Calculated properties

YOF [R-3m], Ta migration by the interstitial mechanism, rhombohedral, charge +2, unpaired electrons: 1 | r²SCAN (remark: In r2SCAN the search met a form with two or more host atoms on other elements' sites, 2.2 eV under the path's top) | E_mig within the (0 0 1) plane: 4.11 eV | upper limit of the migration energy for three-dimensional diffusion: 4.68 eV
SiC, Zr migration by the interstitial mechanism, 4H, charge +4 | RPA+ on r2SCAN's orbitals (remark: this method missed its lab check) | E_mig (within the (0 0 1) plane): 2.00 eV
Y2O3, Zn migration by the vacancy mechanism, bixbyite, on Y's site, paired with a vacancy of Y, charge -4 | RPA+ on HSE06's orbitals (remark: The guest and the vacancy have formal charges of one sign, so they may repel, and be kept together only by the definition; this method missed its lab check) | activation energy for 3D migration: 2.45 eV
zinc monoselenide (ZnSe), B_i diffusion, q=+1 | HSE (remark: this method missed its lab check) | activation energy for 3D migration: 0.79 eV
hafnium(IV) oxide (HfO2) [Pca2_1], Cu_i diffusion, polar orthorhombic, q=+1 | HSE | barrier to migration in the [0 0 1] direction: 1.16 eV
Y3Al5O12 [Ia-3d], C migration by the vacancy mechanism, garnet, on O's site, paired with a vacancy of O, charge 0 | HSE | migration barrier for 3D diffusion: 2.87 eV
gallium mononitride (GaN), Co_i diffusion, q=+2, unpaired electrons: 3 | r²SCAN (remark: this method missed its lab check) | E_mig (within the (0 0 1) plane): 1.19 eV
cadmium(II) telluride (CdTe), Hf_i diffusion, q=+4 | RPA+ on r2SCAN's orbitals (remark: this method missed its lab check) | activation energy for 3D migration: 1.81 eV
Al2O3, Ru migration by the interstitial mechanism, θ-phase, charge +1, unpaired electrons: 1 | HSE (remark: this method missed its lab check) | ΔEm ([0 1 0] direction): 0.57 eV
gallium monophosphide (GaP), Pd_i diffusion, q=0 | HSE | activation energy for 3D migration: 0.41 eV
hafnium(IV) silicate (HfSiO4), Cl_i diffusion, zircon-type, q=-1 | RPA+ on HSE06's orbitals (remark: In r2SCAN a form with the displaced host atom further from the guest, or the host further rearranged, lies up to 0.6 eV below the lowest compact form; this method missed its lab check) | ΔEm ([0 0 1] direction): 0.07 eV